First-principles data

With r2SCAN+rVV10, we obtain for PbGeSn2Se3Te in Amm2 a volume of the unit cell (16 atoms) of 439.4 Å³ and a volume per atom of 27.46 Å³.